DFT results

Compound; Space group; Method; Volume [A^3/atom]
W2Fe3Ir4; C2/m; DFT-r2SCAN; 13.9